Simulation summary

orthorhombic Rb2CuTaSe4 [Fddd, orthorhombic], fluorine incorporated on the selenium sublattice (F_Se), growth conditions most conducive to defect formation / r2SCAN+rVV10 with HSE06 band edges / formation energy with Fermi level at valence band top (charge +1) 0.12 eV / formation energy with Fermi level at valence band top (charge 0) 1.81 eV / formation energy with Fermi level at valence band top (charge -1) 4.28 eV